Experimental results

composition & method & heat of fusion [eV/atom] \\
\hline
I & experiment & 0.079 \\